barium gold germanide (BaAu₆Ge₂) [No. 123]; r²SCAN; L* (CIELAB colour) 82; a* value -2; b* 0.00; chroma C* 2
NaEu(SeO4)2 [P-1]; r²SCAN; me* at 16° from [101] 24 mₑ; me* at 16° from [101̄] 38 mₑ; conduction-band effective mass 19° off the ac-plane normal 44 mₑ
γ-In2Se3 [P61]; r2SCAN + SOC; spin-orbit-induced spin splitting in the valence band 0.00 meV; α (VB spin splitting) 0.15 eV Å; spin-splitting energy ΔE (CB) 0.00 meV; spin-splitting parameter α of the conduction band 0.06 eV Å
Ti10Ga3Sb3 [P-62m]; r²SCAN; DOS at EF 0.61 per eV per atom